At the DFT (r2SCAN) level, Zn4SeS3 [No. 160] shows a nearest-neighbour bond length d(Zn–S) of 2.33 Å and a nearest-neighbour bond length d(Zn–Se) of 2.41 Å.

According to DFT (r2SCAN), La2Zn6In [P-3m1] has an incompressibility of 68 GPa.

According to DFT (r2SCAN), Sr2PtAuIn4 [No. 38] has an unscreened plasma energy of the conduction electrons of 4.34 eV, a minimum principal-axis bare plasma energy ħω_p,min of 3.74 eV, a lowest plasmon energy ħω_pl of 10.95 eV, a solar absorptance of an opaque sample of 41 %, a T_vis of a 10 nm film of 24 % and a bandwidth of hyperbolic dispersion of 0.00 eV.

At the r2SCAN+U level, KSrMnO4 [P212121] shows a Sr NQCC (absolute value) of 33.7 MHz, a highest NQR transition frequency for Sr of 5.31 MHz, a principal EFG component Vzz at the Mn site of 1.29 ×10²¹ V/m², a η of the EFG at Mn of 0.46, a Mn NQCC (absolute value) of 10.3 MHz and a highest NQR transition frequency for Mn of 2.97 MHz.

According to DFT (r2SCAN), Zr2TiPdN [No. 123] has a principal EFG component Vzz at the Zr site of -12.4 ×10²¹ V/m², a η of the EFG at Zr of 0.24, a Zr NQCC (absolute value) of 52.6 MHz, a highest NQR transition frequency for Zr of 15.6 MHz, a principal EFG component Vzz at the Ti site of -10.6 ×10²¹ V/m² and a η of the EFG at Ti of 0.00.

At the r2SCAN with HSE06 band edges level, a lithium atom occupying a zinc lattice site in Zn2Ge2As3P [No. 5] (optimal growth conditions for forming the defect) shows a defect formation energy of the 0 charge state for EF at the valence band edge of 0.88 eV and a defect formation energy of the -1 charge state for EF at the valence band edge of 0.89 eV.

According to DFT (r2SCAN), Y2ScGaO [No. 123] has a nearest-neighbour bond length d(Sc–O) of 2.16 Å, a nearest-neighbour bond length d(Y–O) of 2.36 Å and a nearest-neighbour bond length d(Y–Ga) of 3.20 Å.

According to LAK, Gd2ZnAs2O [No. 166] has a formation energy from the elements of -1.76 eV atom⁻¹.

At the r2SCAN+rVV10 level, Ba8SbP3Br4 [R-3m] shows a per-atom electron population of the occupied Ba(5p) states of 6.0, an occupied Ba 5p band centre relative to the VBM of -12.99 eV, a per-atom electron population of the occupied Sb(5s) states of 1.8, an occupied Sb 5s band centre relative to the VBM of -7.19 eV, a per-atom electron population of the occupied Sb(5p) states of 5.0 and an occupied Sb 5p band centre relative to the VBM of -0.36 eV.

According to DFT (r2SCAN), Pd4AgAu3 [P2/m] has a shear modulus of 43.4 GPa, an elastic modulus (E) of 119 GPa, a Poisson ratio (ν) of 0.38, a D_calc of 14.5 g/cm^3, a bulk modulus under hydrostatic loading of 161 GPa and an A^U of 1.1.

According to r2SCAN + SOC, holes in Cs2HgO2 [No. 139] has a thermoelectric power at 900 K and a carrier density of 1e+18 cm⁻³ of 829 μV/K, a thermoelectric power at 900 K and a carrier density of 1e+19 cm⁻³ of 631 μV/K, a thermoelectric power at 900 K and a carrier density of 1e+20 cm⁻³ of 432 μV/K and a thermoelectric power at 900 K and a carrier density of 1e+21 cm⁻³ of 235 μV/K.

According to DFT (r2SCAN), MgHgS2 [No. 160] (remark: signs depend on the cell's orientation) has a second-harmonic generation coefficient d22 of 29.0 pm/V, a second-harmonic generation coefficient d33 of -21.5 pm/V and a second-harmonic generation coefficient d31 of 3.48 pm/V.